First-principles data

Q: What does PBEsol give for CaAgP [P-62m, no. 189]?
A: The cell volume V is 172.1 Å³ and the number of atoms in the cell is 9.